Computed values

PBE gives NbO5Ta (Immm, #71) a conventional cell volume of 394.6 Å³ and a number of atoms in the cell of 28. r2SCAN+rVV10 predicts that Cd4Se6Si (Cc, #9) has a unit cell volume of 1145 Å³, a number of formula units Z of 4 and a volume per atom of 26.02 Å³. rev-vdW-DF2 gives In2Te (Cmcm, #63) a unit cell volume of 385.0 Å³, a number of atoms in the cell of 12 and a volume per atom of 32.08 Å³. r²SCAN gives Hf2Pt9Cd (P4/mmm) a unit cell volume (Z = 1) of 192.6 Å³. PET-OMat-S (machine-learned potential) predicts that TaIrCu4 (F-43m) has a cell volume (Z = 4) of 308.8 Å³. PBEsol gives AuPdV (C2/c, #15) a volume of the unit cell of 175.3 Å³ and a number of atoms in the cell of 12. r²SCAN gives AgAl2La (Cmcm, #63) a cell volume of 366.9 Å³ and a number of atoms in the cell of 16. PBEsol gives Ta4ZnGaC2 (P-6m2) a cell volume of 112.2 Å³ and a number of atoms in the cell of 8.